Simulation summary

With r²SCAN+rVV10, we obtain for TlCl2 (I41/a) a bulk modulus B of 20 GPa.

With r²SCAN+rVV10, we obtain for tetragonal Ba2Yb2Bi2O (I4/mmm) a bulk modulus B of 44 GPa.